DFT results

According to r²SCAN, Ag6InGa (R-3) has a unscreened plasma energy of free electrons of 6.20 eV, a least unscreened plasma energy over polarisations of 5.91 eV, a plasmonic quality −ε1/ε2 at 633 nm of 1.4, a sunlight absorbed by an opaque piece of 23 %, a daylight through a 10 nm film of 29 % and a width of hyperbolic range of 0.00 eV. At the r²SCAN level, B2Ni8V (C2/m, #12) shows a unscreened plasma energy of free electrons of 3.21 eV, a least unscreened plasma energy over polarisations of 2.86 eV, a lowest plasmon of 14.30 eV, a plasmonic quality −ε1/ε2 at 633 nm of 0.25, a sunlight absorbed by an opaque piece of 36 % and a daylight through a 10 nm film of 16 %.